[DFT-r2SCAN] monoclinic Ba₄EuPd₃O₁₂ (C2/m, no. 12): Fermi-level DOS projected onto Ba 5d orbitals (per eV per Ba atom) = 0.016, Fermi-level DOS projected onto Eu 5d orbitals (per eV per Eu atom) = 0.006, Fermi-level DOS projected onto Eu 4f orbitals (per eV per Eu atom) = 0.71, Fermi-level DOS projected onto Pd 4d orbitals (per eV per Pd atom) = 0.20, Fermi-level DOS projected onto O 2p orbitals (per eV per O atom) = 0.13
[r²SCAN+rVV10] monoclinic Rb₂SnI₅ (Cm, no. 8): Fermi-level DOS projected onto Sn 5s orbitals (per eV per Sn atom) = 0.44, Fermi-level DOS projected onto Sn 5p orbitals (per eV per Sn atom) = 0.045, Fermi-level DOS projected onto I 5p orbitals (per eV per I atom) = 0.24
[DFT-r2SCAN] tetragonal NiPdAu (P4/nmm, no. 129): Fermi-level DOS projected onto Ni 3d orbitals (per eV per Ni atom) = 0.73, Fermi-level DOS projected onto Pd 4d orbitals (per eV per Pd atom) = 0.38, Fermi-level DOS projected onto Au 5d orbitals (per eV per Au atom) = 0.10
[DFT-r2SCAN] Sc3Co2Si3 (Cmcm): Fermi-level DOS projected onto Sc 3d orbitals (per eV per Sc atom) = 0.42, Fermi-level DOS projected onto Co 3d orbitals (per eV per Co atom) = 0.58, Fermi-level DOS projected onto Si 3p orbitals (per eV per Si atom) = 0.17
[DFT-r2SCAN] orthorhombic YNi₆Pt₆ (Immm, no. 71): Fermi-level DOS projected onto Y 4d orbitals (per eV per Y atom) = 0.24, Fermi-level DOS projected onto Ni 3d orbitals (per eV per Ni atom) = 0.95, Fermi-level DOS projected onto Pt 5d orbitals (per eV per Pt atom) = 0.43
[DFT-r2SCAN] Zr2Mn (P-3m1): Fermi-level DOS projected onto Zr 4d orbitals (per eV per Zr atom) = 0.68, Fermi-level DOS projected onto Mn 3d orbitals (per eV per Mn atom) = 0.33
[DFT-r2SCAN] Au8In3Sn (Cm): Fermi-level DOS projected onto Au 5d orbitals (per eV per Au atom) = 0.093, Fermi-level DOS projected onto In 5s orbitals (per eV per In atom) = 0.12, Fermi-level DOS projected onto In 5p orbitals (per eV per In atom) = 0.43, Fermi-level DOS projected onto Sn 5s orbitals (per eV per Sn atom) = 0.099, Fermi-level DOS projected onto Sn 5p orbitals (per eV per Sn atom) = 0.54
[DFT-r2SCAN] orthorhombic Sc₂CuN (Cmcm, no. 63): Fermi-level DOS projected onto Sc 3d orbitals (per eV per Sc atom) = 0.78, Fermi-level DOS projected onto Cu 3d orbitals (per eV per Cu atom) = 0.093, Fermi-level DOS projected onto N 2p orbitals (per eV per N atom) = 0.087